First-principles data

Within PET-OMAD-S (machine-learned potential), Sc3YAl2N6 (space group Cm) is found to have a unit-cell volume of 305.6 Å³ and a number of atoms in the cell of 24.